Calculated properties

r2SCAN shifted to the HSE06 gap predicts that AgMg(SeO3)2 [C2/m] has an index of refraction at 589 nm along a principal axis tilted 5° from a of 1.89, a refractive index at 589 nm for light polarized nearly perpendicular to the ab plane of 2.57 and a nb(589 nm) of 4.40.
r2SCAN+U shifted to the HSE06 gap predicts that Li2UF6 [P-31m] has a refractive index perpendicular to the c axis at 589 nm of 1.54 and a refractive index along the c axis at 589 nm of 1.55.
r2SCAN shifted to the HSE06 gap gives Na2Ba6Si4O15 [P21/c] a refractive index along the c axis at 589 nm of 1.75, a RI (589 nm, ⊥ bc plane) of 1.77 and a nb(589 nm) of 1.77.
r2SCAN+U shifted to the HSE06 gap predicts that KTl2V3F12 [R-3m] has a refractive index perpendicular to the c axis at 589 nm of 1.60 and a refractive index along the c axis at 589 nm of 1.66.
r2SCAN shifted to the HSE06 gap gives Li2Cu2ThSe4 [C2/m] an index of refraction at 589 nm along a principal axis tilted 18° from a of 2.77, a nb(589 nm) of 2.90 and a 589 nm refractive index for polarization 49° off the c-axis of 3.04.
r2SCAN shifted to the HSE06 gap predicts that monoclinic K3NaCr2O8 has a refractive index for 589 nm light polarised parallel to the a-axis of 1.89, a nb(589 nm) of 1.90 and a refractive index along the c axis at 589 nm of 1.93. In experiments on K3NaCr2O8 (hexagonal, P-3m1), the refractive index is 1.7278 (at 589 nm, in the basal plane) and the refractive index is 1.7361 (at 589 nm, along c).
r2SCAN+U shifted to the HSE06 gap gives BaMnSnF6 [P3] a refractive index perpendicular to the c axis at 589 nm of 1.71 and a refractive index along the c axis at 589 nm of 1.65.
r2SCAN+rVV10 shifted to the HSE06 gap predicts that Cs2NbI2Cl4 [I4/mmm] has a refractive index perpendicular to the c axis at 589 nm of 1.83 and a refractive index along the c axis at 589 nm of 1.91.
r2SCAN shifted to the HSE06 gap predicts that SrCCl [C2/m] has a refractive index at 589 nm for light polarized nearly perpendicular to the ab plane of 1.75, a nb(589 nm) of 1.75 and an index of refraction at 589 nm along a principal axis tilted 6° from a of 1.89.
r2SCAN shifted to the HSE06 gap gives RbLiHgF6 [P312] a refractive index perpendicular to the c axis at 589 nm of 1.87 and a refractive index along the c axis at 589 nm of 1.76.
r2SCAN+rVV10 shifted to the HSE06 gap predicts that K2SnSb2Se6 [P-3] has a refractive index perpendicular to the c axis at 589 nm of 3.39 and a refractive index along the c axis at 589 nm of 2.62.
r2SCAN+rVV10 shifted to the HSE06 gap predicts that C10H13Cl2N3O4 [P-1] has a refractive index at 589 nm in a direction 41° from the b axis of 1.57, an index of refraction at 589 nm along a principal axis tilted 45° from a of 1.85 and an index of refraction at 589 nm along a principal axis tilted 46° from a of 1.92.
r2SCAN+rVV10 shifted to the HSE06 gap gives Li3PaV2Te6 [C2/m] a RI (λ = 589 nm, ⊥ ab plane) of 3.17, a nb(589 nm) of 3.85 and a refractive index for 589 nm light polarised parallel to the a-axis of 3.85.
r2SCAN shifted to the HSE06 gap predicts that ScVO4 [Cmcm] has a refractive index for 589 nm light polarised parallel to the a-axis of 2.06, a nb(589 nm) of 2.12 and a refractive index along the c axis at 589 nm of 2.14.
r2SCAN+U+rVV10 shifted to the HSE06 gap gives Mn5VCl12 [C2/m] a RI (λ = 589 nm, ⊥ ab plane) of 1.82, a nb(589 nm) of 1.88 and a refractive index for 589 nm light polarised parallel to the a-axis of 1.88.
r2SCAN shifted to the HSE06 gap gives Na4CuPt3O8 [C2/m] an index of refraction at 589 nm along a principal axis tilted 28° from a of 2.07, a nb(589 nm) of 2.44 and a 589 nm refractive index for polarization 55° off the c-axis of 2.56.
r2SCAN+rVV10 shifted to the HSE06 gap gives TbMgInCl6 [P-31c] a refractive index perpendicular to the c axis at 589 nm of 1.85 and a refractive index along the c axis at 589 nm of 1.86.
r2SCAN+rVV10 shifted to the HSE06 gap predicts that Cs3Pb2I3Br4 [Immm] has a refractive index for 589 nm light polarised parallel to the a-axis of 2.17, a nb(589 nm) of 2.44 and a refractive index along the c axis at 589 nm of 2.12.
r2SCAN shifted to the HSE06 gap gives laurionite-type Ba(OH)Cl a refractive index for 589 nm light polarised parallel to the a-axis of 1.77, a nb(589 nm) of 1.78 and a refractive index along the c axis at 589 nm of 1.77.
r2SCAN+rVV10 shifted to the HSE06 gap predicts that C5H5NIBr [P-1] has an index of refraction at 589 nm along a principal axis tilted 43° from a of 1.70, a refractive index at 589 nm in a direction 19° from the b axis of 2.02 and a 589 nm refractive index for polarization 29° off the c-axis of 2.21.
r2SCAN+U shifted to the HSE06 gap gives NaBiCo2F8 [Cmmm] a refractive index for 589 nm light polarised parallel to the a-axis of 1.61, a nb(589 nm) of 1.59 and a refractive index along the c axis at 589 nm of 1.62.
r2SCAN+rVV10 shifted to the HSE06 gap gives RbCaAlS3 [Cmcm] a refractive index for 589 nm light polarised parallel to the a-axis of 2.04, a nb(589 nm) of 2.00 and a refractive index along the c axis at 589 nm of 2.06.
r2SCAN+U shifted to the HSE06 gap predicts that RbYMnWO6 [P21] has a refractive index at 589 nm for light polarized nearly perpendicular to the ab plane of 2.01, an index of refraction at 589 nm along a principal axis tilted 4° from a of 2.11 and a nb(589 nm) of 2.13.
r2SCAN+rVV10 shifted to the HSE06 gap predicts that CsNb2PS10 [Pc] has a RI (589 nm, ⊥ bc plane) of 2.42, a nb(589 nm) of 2.55 and a refractive index along the c axis at 589 nm of 2.78.
r2SCAN shifted to the HSE06 gap predicts that CuPO4 [C2/c] has a nb(589 nm) of 2.38, an index of refraction at 589 nm along a principal axis tilted 45° from a of 2.42 and a 589 nm refractive index for polarization 37° off the c-axis of 2.64.
r2SCAN shifted to the HSE06 gap+SOC gives TlP2 [P21/c] a 589 nm refractive index for polarization 16° off the c-axis of 4.23, a nb(589 nm) of 4.46 and an index of refraction at 589 nm along a principal axis tilted 36° from a of 4.81.
r2SCAN+rVV10 shifted to the HSE06 gap gives TlPbInBr6 [P-31c] a refractive index perpendicular to the c axis at 589 nm of 2.15 and a refractive index along the c axis at 589 nm of 2.10.
r2SCAN+rVV10 shifted to the HSE06 gap predicts that C5H8AgBrN2 [C2/m] has a nb(589 nm) of 1.81, a refractive index for 589 nm light polarised parallel to the a-axis of 1.88 and a RI (λ = 589 nm, ⊥ ab plane) of 1.92.
r2SCAN+rVV10 shifted to the HSE06 gap gives C6H11NO3S [C2] a refractive index at 589 nm for light polarized nearly perpendicular to the ab plane of 1.57, a nb(589 nm) of 1.66 and an index of refraction at 589 nm along a principal axis tilted 8° from a of 1.67.
r2SCAN shifted to the HSE06 gap gives Ca5Si2As6 [Pbam] a refractive index for 589 nm light polarised parallel to the a-axis of 3.76, a nb(589 nm) of 3.64 and a refractive index along the c axis at 589 nm of 3.66.
r2SCAN shifted to the HSE06 gap gives Ca7MnN6 [Pbcn] a refractive index for 589 nm light polarised parallel to the a-axis of 2.56, a nb(589 nm) of 2.57 and a refractive index along the c axis at 589 nm of 2.40.
r2SCAN+U shifted to the HSE06 gap predicts that Sr4CoFeO8 [Cmmm] has a refractive index for 589 nm light polarised parallel to the a-axis of 1.68, a nb(589 nm) of 2.79 and a refractive index along the c axis at 589 nm of 1.67.